Simulation summary

low-temperature GeS2 (space group Fdd2) by PBE+D3(BJ) → unit-cell volume (72 atoms) 1806 Å³, volume per atom 25.08 Å³
CoAgInSe3 (space group Cm) by DFT-PBEsol (remark: not the ground state) → unit-cell volume 289.5 Å³, number of formula units Z 2
InSb3Te6 (space group P21/m) by r2SCAN+rVV10 → unit-cell volume 667.4 Å³, number of formula units Z 2
Fe2 O8 Ru1 Sr3 (space group P4/mmm) by DFT-r2SCAN → unit-cell volume 177.1 Å³, number of atoms in the cell 14, volume per atom 12.65 Å³
Mo2 Ta1 W2 (space group C2/m) by PET-OMat-S (machine-learned potential) → unit-cell volume 163.6 Å³, number of formula units Z 2
ordered Rb0.5Li0.5PbCl3 (space group P4/mmm) by PET-MAD-S 1.6 (machine-learned potential) → unit-cell volume 359.5 Å³, number of atoms in the cell 10, volume per atom 35.95 Å³
Cu2 Gd2 Mg1 (space group P4/mbm) by DFT-PBE → unit-cell volume 223.0 Å³, number of atoms in the cell 10
C1 Hf1 Mo1 N1 (space group P3m1) by PET-OMAD-S (machine-learned potential) → unit-cell volume 43.87 Å³, number of atoms in the cell 4, volume per atom 10.97 Å³
Ir4Pt4Cu3Ni3 (space group P1) by PET-OMat-S (machine-learned potential) → unit-cell volume 190.6 Å³, number of formula units Z 1, volume per atom 13.61 Å³
As5 O12 Y3 (space group R3) by DFT-HSE06 → unit-cell volume (hexagonal axes) 1771 Å³, number of atoms in the cell 120
As1 Hf4 O2 Te1 (space group P-6m2) by HSEsol → unit-cell volume 127.5 Å³, number of atoms in the cell 8, volume per atom 15.94 Å³
Sn1 V7 (space group Im-3m) by DFT-r2SCAN → unit-cell volume (Z = 2) 230.4 Å³, volume per atom 14.40 Å³
Cs1 Pa2 Rb1 Se6 (space group Amm2) by DFT-r2SCAN → unit-cell volume 666.8 Å³, number of formula units Z 2
matlockite-type PbFBr by WC (remark: doubtful: it relaxed to a cell whose proportions differ from the given one's by over 8%) → unit-cell volume 129.2 Å³, number of formula units Z 2, volume per atom 21.54 Å³
Hf1 O2 (space group Pbcn) by DFT-r2SCAN → unit-cell volume 147.0 Å³, number of formula units Z 4
Ag2 Hg1 Se1 Si1 Te3 (space group Cm) by DFT-PBEsol → unit-cell volume 464.9 Å³, number of atoms in the cell 16, volume per atom 29.06 Å³
Au1 Cu2 In2 Ni1 (space group P-6m2) by DFT-PBE → unit-cell volume 99.62 Å³, number of formula units Z 1
ordered GaAs0.4Sb0.6 (space group I-4m2) by DFT-PBEsol → unit-cell volume 522.5 Å³, number of atoms in the cell 20, volume per atom 26.13 Å³
Li2TiS3 (space group Immm) by DFT-r2SCAN → unit-cell volume (12 atoms) 193.7 Å³
Li3 Ni7 (space group C2/m) by DFT-PBEsol → unit-cell volume (20 atoms) 210.1 Å³, volume per atom 10.51 Å³
Al1 B7 N8 (space group Cm) by PBE+D3(BJ) → unit-cell volume 310.0 Å³, number of atoms in the cell 32
Ag1 Bi2 Cu1 O4 (space group P-6m2) by DFT-PBEsol → unit-cell volume 141.0 Å³, number of atoms in the cell 8, volume per atom 17.63 Å³
scacchite (MnCl2) by optB88-vdW → unit-cell volume (hexagonal axes, Z = 3) 203.4 Å³
Cd3 Mg1 S2 Se2 (space group Cmmm) by DFT-r2SCAN → unit-cell volume 338.5 Å³, number of formula units Z 2
C1 Ca2 O4 (space group Pnma) by DFT-HSE06 → unit-cell volume 293.7 Å³, number of atoms in the cell 28
pyrite-type ZnS2 by r2SCAN-L → unit-cell volume (12 atoms) 211.4 Å³, volume per atom 17.62 Å³
ZnGa2GeN4 (space group I-42m) by PET-MAD-S 1.6+D3(BJ) (machine-learned potential) → unit-cell volume 179.7 Å³, number of atoms in the cell 16
Cd1 O2 Rb2 (space group Ibam) by DFT-HSE06 → unit-cell volume (Z = 4) 430.2 Å³, volume per atom 21.51 Å³
C3 Ge1 Si4 (space group Cm) by DFT-HSE06 → unit-cell volume 204.7 Å³, number of atoms in the cell 16
CaAl2Si2-type BaMg2As2 (space group P-3m1) by DFT-r2SCAN → unit-cell volume (Z = 1) 134.8 Å³, volume per atom 26.96 Å³
Sr3SnO4 (space group Amm2) by DFT-r2SCAN → unit-cell volume (16 atoms) 273.5 Å³
Cu1 Mn1 O8 Pa2 (space group P1) by DFT-r2SCAN → unit-cell volume 139.8 Å³, number of atoms in the cell 12